Simulation summary

We ran r2SCAN on Ni3RuSi2 in Pmc21 and found that its main component V$_{zz}$ of the EFG tensor at Ru is -3.13 ×10²¹ V/m², its Ru-site field-gradient asymmetry parameter is 0.79, its absolute value of the nuclear quadrupole coupling constant of ruthenium is 34.9 MHz and its position of the highest-frequency peak in the ruthenium NQR spectrum is 9.54 MHz.
When Rb$_{3}$Y$_{2}$ScO$_{6}$ in #12 is calculated with r2SCAN, the E$_{hull}$ is 13 meV atom⁻¹, the E$_{coh}$ is 5.57 eV/atom and the crystallographic density D$_{x}$ is 4.90 g/cm^3.
When Cr2CoB2 in P4/mbm is calculated with r²SCAN + spin-orbit coupling, the m$_{orb}$(Co) for M ∥ c is 0.047 μ_B and the orbital magnetic moment of cobalt with spins along the a axis is 0.051 μ_B.
When hafnium zirconate (HfZrO$_{4}$) in #4 is calculated with r2SCAN, the elastic shear modulus is 112 GPa and the Young's modulus is 287 GPa.
When Mn$_{6}$AlP$_{4}$ in #187 is calculated with r2SCAN, the cell volume per atom is 12.6 Å^3/atom.
When Cr2IrC in P63/mmc is calculated with r2SCAN, the crystallographic density D$_{x}$ is 11.6 g/cm^3.
When Ta9Sn2Pb in C2/m (-2.4% biaxial strain in the (100) plane) is calculated with r2SCAN, the lowest optical-branch frequency at the BZ center (negative for an imaginary mode) is 26.31 cm^-1.
We ran r2SCAN on magnesium aluminum oxide (MgAl$_{2}$O$_{4}$) in #122 and found that its incompressibility is 144 GPa. Measurements on MgAl2O4 (spinel, Fd-3m) find a bulk modulus of 203.1 GPa.